Simulation summary

Task: estimate the r2SCAN result for Ag2PdO2 in No. 71 (at a temperature of 300 K).
Answer: median velocity of phonons carrying heat along the best-conducting direction 3.5 km s⁻¹ and median lifetime of heat-carrying phonons along the direction of highest thermal conductivity 2.1 ps

Task: estimate the MACE-MPA-0 (machine-learned potential) result for Zn6HgSe3Te4 in R3m (on the lattice of Cd6HgSe3Te4).
Answer: frequency of the lowest Γ-point optical mode (negative values denote imaginary frequencies) 14.85 cm⁻¹

Task: estimate the r2SCAN result for Cd5(BO3)3F in Cm.
Answer: maximum Pockels coefficient r_max 3.04 pm/V, (n³r)_max 20.1 pm/V and max. EO figure of merit n³r/εr (εr parallel to the field) 1.72 pm/V

Task: estimate the r2SCAN+rVV10 result for Na2CeMgSe4 in P2/m.
Answer: Vzz(Ce) -5.59 ×10²¹ V/m², EFG asymmetry (Ce) 0.79, Vzz(Mg) -0.24 ×10²¹ V/m², EFG asymmetry (Mg) 0.72, Mg quadrupolar coupling magnitude 1.14 MHz and highest pure quadrupole resonance frequency of magnesium 0.317 MHz